Computed values

| Compound | Symmetry | Theory | States at the Fermi level per eV per atom of its element (Ba 5d) | States at the Fermi level per eV per atom of its element (Au 5d) | States at the Fermi level per eV per atom of its element (Ga 4s) | States at the Fermi level per eV per atom of its element (Ga 4p) | States at the Fermi level per eV per atom of its element (Sn 5s) | States at the Fermi level per eV per atom of its element (Sn 5p) |
|---|---|---|---|---|---|---|---|---|
| BaAuGa2Sn | I4mm | r²SCAN | 0.41 | 0.095 | 0.093 | 0.37 | 0.020 | 0.41 |